Formula	Space group	Method	E_f [eV per atom]
tetragonal Zr5Mo	P4/mmm	MACE-MPA-0 (machine-learned potential)	0.04
orthorhombic InAl3P2As2	Amm2	DFT-LDA	-0.44